DFT results

r2SCAN+U shifted to the HSE06 gap run on CuCoF4 in I4/mcm finished: optical absorption edge at 1 μm⁻¹ (direct transitions only) = 5.34 eV, calculated absorption onset energy minus bandgap = 1.46 eV, optical absorption edge at 10 μm⁻¹ (direct transitions only) = 6.97 eV, α_direct at λ = 589 nm = 0.00 per μm, ideal solar cell efficiency η (thickness L = 0.5 μm, direct absorption) = 0.0 %
r2SCAN+rVV10 shifted to the HSE06 gap run on SrCa2Cl6 in P-31m finished: optical absorption edge at 1 μm⁻¹ (direct transitions only) = 7.14 eV, calculated absorption onset energy minus bandgap = 0.16 eV, optical absorption edge at 10 μm⁻¹ (direct transitions only) = 7.50 eV, α_direct at λ = 589 nm = 0.00 per μm, ideal solar cell efficiency η (thickness L = 0.5 μm, direct absorption) = 0.0 %
r2SCAN shifted to the HSE06 gap run on KNO2 in Cm finished: optical absorption edge at 1 μm⁻¹ (direct transitions only) = 4.70 eV, calculated absorption onset energy minus bandgap = 0.16 eV, optical absorption edge at 10 μm⁻¹ (direct transitions only) = 6.72 eV, α_direct at λ = 589 nm = 0.00 per μm, ideal solar cell efficiency η (thickness L = 0.5 μm, direct absorption) = 0.0 %
r2SCAN shifted to the HSE06 gap + spin-orbit coupling run on KBiIF3 in C2/m finished: optical absorption edge at 1 μm⁻¹ (direct transitions only) = 3.10 eV, calculated absorption onset energy minus bandgap = 0.12 eV, optical absorption edge at 10 μm⁻¹ (direct transitions only) = 3.35 eV, α_direct at λ = 589 nm = 0.00 per μm, ideal solar cell efficiency η (thickness L = 0.5 μm, direct absorption) = 3.2 %
r2SCAN shifted to the HSE06 gap run on CaZrSiO5 in C2/c finished: optical absorption edge at 1 μm⁻¹ (direct transitions only) = 6.48 eV, calculated absorption onset energy minus bandgap = 0.22 eV, optical absorption edge at 10 μm⁻¹ (direct transitions only) = 6.81 eV, α_direct at λ = 589 nm = 0.00 per μm, ideal solar cell efficiency η (thickness L = 0.5 μm, direct absorption) = 0.0 %
r2SCAN+rVV10 shifted to the HSE06 gap run on C14H18ClNO3 in P-1 finished: optical absorption edge at 1 μm⁻¹ (direct transitions only) = 3.57 eV, calculated absorption onset energy minus bandgap = 0.04 eV, optical absorption edge at 10 μm⁻¹ (direct transitions only) = 4.43 eV, α_direct at λ = 589 nm = 0.00 per μm, ideal solar cell efficiency η (thickness L = 0.5 μm, direct absorption) = 0.9 %
r2SCAN shifted to the HSE06 gap run on RbLi7Si2O8 in C2/m finished: optical absorption edge at 1 μm⁻¹ (direct transitions only) = 7.33 eV, calculated absorption onset energy minus bandgap = 0.62 eV, optical absorption edge at 10 μm⁻¹ (direct transitions only) = 7.87 eV, α_direct at λ = 589 nm = 0.00 per μm, ideal solar cell efficiency η (thickness L = 0.5 μm, direct absorption) = 0.0 %
r2SCAN shifted to the HSE06 gap run on SrHF in Pnma finished: optical absorption edge at 1 μm⁻¹ (direct transitions only) = 5.11 eV, calculated absorption onset energy minus bandgap = 0.21 eV, optical absorption edge at 10 μm⁻¹ (direct transitions only) = 5.35 eV, α_direct at λ = 589 nm = 0.00 per μm, ideal solar cell efficiency η (thickness L = 0.5 μm, direct absorption) = 0.0 %
r2SCAN shifted to the HSE06 gap + spin-orbit coupling run on RaPb2Br6 in P-31m finished: optical absorption edge at 1 μm⁻¹ (direct transitions only) = 3.56 eV, calculated absorption onset energy minus bandgap = 0.18 eV, optical absorption edge at 10 μm⁻¹ (direct transitions only) = 3.84 eV, α_direct at λ = 589 nm = 0.00 per μm, ideal solar cell efficiency η (thickness L = 0.5 μm, direct absorption) = 1.1 %
r2SCAN+rVV10 shifted to the HSE06 gap run on C18H16Cl2N4O2S2 in P-1 finished: optical absorption edge at 1 μm⁻¹ (direct transitions only) = 3.45 eV, calculated absorption onset energy minus bandgap = 0.07 eV, optical absorption edge at 10 μm⁻¹ (direct transitions only) = 3.64 eV, α_direct at λ = 589 nm = 0.00 per μm, ideal solar cell efficiency η (thickness L = 0.5 μm, direct absorption) = 1.4 %
r2SCAN+rVV10 shifted to the HSE06 gap run on Rb6Cl5F in C2/m finished: optical absorption edge at 1 μm⁻¹ (direct transitions only) = 6.34 eV, calculated absorption onset energy minus bandgap = 0.02 eV, optical absorption edge at 10 μm⁻¹ (direct transitions only) = 7.27 eV, α_direct at λ = 589 nm = 0.00 per μm, ideal solar cell efficiency η (thickness L = 0.5 μm, direct absorption) = 0.0 %
r2SCAN shifted to the HSE06 gap run on Li2Ag2ZnF6 in C2/m finished: optical absorption edge at 1 μm⁻¹ (direct transitions only) = 4.68 eV, calculated absorption onset energy minus bandgap = 0.87 eV, optical absorption edge at 10 μm⁻¹ (direct transitions only) = 6.05 eV, α_direct at λ = 589 nm = 0.00 per μm, ideal solar cell efficiency η (thickness L = 0.5 μm, direct absorption) = 0.0 %